Calculated properties

GaPO4 (space group P21); r²SCAN; unit-cell volume: 180.1 Å³; number of atoms in the cell: 12
Ba₃Y₂WO₉ (space group P3̄m1); r²SCAN; unit-cell volume (Z = 1): 232.9 Å³
NbMn4Mg (space group F-43m); MS-B86bl (remark: doubtful); unit cell volume (Z = 4): 310.1 Å³
SrPtSn₃ (space group Fmm2); GGA-PBEsol; unit cell volume (Z = 4): 514.9 Å³
MgCdS2 (space group P212121); r2SCAN+rVV10; conventional cell volume (16 atoms): 391.0 Å³
TaTiMo₂P₄ (space group Amm2); AM05; cell volume V: 231.9 Å³; number of formula units Z: 2
MoCrP4 (space group Cm); r²SCAN; volume of the conventional unit cell (Z = 2): 163.5 Å³
RbFeF₃ (space group Cmmm); r2SCAN+U; unit cell volume: 145.2 Å³; number of formula units Z: 2